DFT (r2SCAN) predicts that W5Be4B4 (I4/mmm) has a unit cell volume of 259.5 Å³ and a number of formula units Z of 2.
DFT (r2SCAN) gives CsAgSe4 (P2_12_12_1) a unit cell volume of 764.7 Å³ and a number of atoms in the cell of 24.
MACE-MPA-0 (machine-learned potential) predicts that GaAlO3 (R3) has a unit cell volume (hexagonal axes, Z = 6) of 291.8 Å³.
rVV10 gives NbTeSe (Cm) a unit cell volume (Z = 6) of 463.7 Å³.
optB86b-vdW gives Sc3AlC (Cmmm) a unit cell volume (Z = 4) of 361.9 Å³ and a volume per atom of 18.10 Å³.
PET-OMat-S (machine-learned potential) predicts that CoNiSb6 (C2/m) has a unit cell volume (32 atoms) of 772.8 Å³.
DFT (r2SCAN) gives Mn2FeNi (P4/mmm) a unit cell volume of 48.20 Å³, a number of atoms in the cell of 4 and a volume per atom of 12.05 Å³.
rVV10 predicts that Zr4CSb2P (P-3m1) has a unit cell volume (8 atoms) of 161.2 Å³ and a volume per atom of 20.14 Å³.